First-principles data

At the r²SCAN level, Ru7Ba2O18 (010) in P-1 (terminated by half a plane of RuO2 over O) shows a surface formation energy of 1.04 J/m^2.
According to HSE, AlZn3 in C2/m ((010) biaxial strain, ε = -2%) has a lowest optical phonon frequency at Γ (imaginary shown as negative) of 78.90 cm-1.
According to HSE, TiCoNa2F8 in Cmmm has a maximum absolute site-projected moment within Co spheres of 2.56 μB.
According to r²SCAN+rVV10, ScYSb2 in R-3m has a ⟨q_Bader⟩(Y) of 1.72 e, a ⟨q_Bader⟩(Sc) of 1.59 e and a ⟨q_Bader⟩(Sb) of -1.66 e.
At the HSE level, CuAsO3 in C2/m shows a calculated electronic band gap of 1.25 eV.
At the MS-B86bl level, IrMoZrHf in P4mm shows an atomic volume of 17.7 Å^3/atom.
According to HSE, Pb7Sb2F20 in P21/m has a calculated electronic band gap of 5.74 eV.
According to GGA-PBEsol, RbCsH2Cl4 in I422 has a bulk modulus B0 of 13 GPa.
According to r²SCAN, HfNiSi in Pnma has an imaginary part of the interband dielectric function at 0.5 eV of 23, an imaginary part of the interband dielectric function at 0.75 eV of 36, an imaginary part of the interband dielectric function at 1 eV of 39, an imaginary part of the interband dielectric function at 1.25 eV of 34, an imaginary part of the interband dielectric function at 1.5 eV of 27 and an imaginary part of the interband dielectric function at 2 eV of 22.
According to r²SCAN, Au6CuMg5 in Immm has a Bader volume averaged over Mg sites of 5.6 Å^3, a Bader volume averaged over Cu sites of 12.2 Å^3 and a Bader volume averaged over Au sites of 27.1 Å^3.
At the r²SCAN level, AlGa6Ag2 in R3 shows an Ag-4d N(EF) per eV per Ag atom of 0.061, a Ga-4s N(EF) per eV per Ga atom of 0.10, a Ga-4p N(EF) per eV per Ga atom of 0.28 and an Al-3p N(EF) per eV per Al atom of 0.25.
According to HSE, Li_{Hg} in HgMg2Te3 in Cc has a trap level Et − Ev (0/−1) of 0.08 eV and a trap depth Ec − Et (0/−1) of 2.00 eV.
According to r²SCAN+rVV10, AlBiBa2Te5 in Cmc21 has a K/μ of 2.14, a longitudinal acoustic velocity of 3.01 km/s, a transverse acoustic velocity of 1.61 km/s, an average sound speed v_avg of 1.80 km/s, a Debye characteristic temperature of 163 K and a κph,min of 0.32 W/mK.
At the r²SCAN level, Sc3Ba4O10 in I4/mmm shows an atomic volume of 15.4 Å^3/atom.
At the r²SCAN+rVV10 level, Fe2MnTe3 in P21/m shows a DOS at EF with SOC of 0.44 per eV per atom.
At the MS1 level, ordered MgS0.25Te0.75 in P3m1 shows an atomic volume of 31.1 Å^3/atom.
At the r²SCAN level, Hf5In3P in P63/mcm shows an absorption cross section per unit volume of a small sphere in water from 400 to 700 nm of 16 μm²/μm³ and an absorption cross section per unit volume of a small sphere in water from 700 to 1350 nm of 5.0 μm²/μm³.
According to r²SCAN+U, CsNiIrF6 in Imma has an E above hull of 27 meV/atom, a D_calc of 5.87 g/cm³ and a formation enthalpy with spin-orbit coupling of -2.221 eV per atom.
According to r²SCAN+rVV10, Ag2SrSiSe3S in P1 has a formation enthalpy of -0.90 eV per atom.
At the r²SCAN+D3(BJ) level, P2SSe2 in C2/m (remark: doubtful) shows a ⟨ε∞⟩ of 14.46 and a direction-averaged n(0) of 3.802.
According to r²SCAN shifted to the HSE06 gap, CuPtSbS3 in P212121 has a calculated absorption threshold measured from the band-gap energy of 0.16 eV, a direct-transition absorption onset at α = 10 × 10⁴ cm⁻¹ of 1.66 eV, an α_direct at λ = 589 nm of 36 per μm and an ideal solar conversion efficiency of a 0.5 micron thick PV cell without phonon-assisted absorption of 28.9 %.
According to r²SCAN, Be3B6C2 in R-3c has a magnetic moment of 0.00 μB per atom.
According to r²SCAN, Sc3InO6 in Ia-3 has a formation enthalpy of -3.33 eV per atom.
At the r²SCAN+U level, EuCuSe2O6 in C2/c shows a spontaneous magnetization of 0.47 T and a spin polarisation at the Fermi level of 100 %.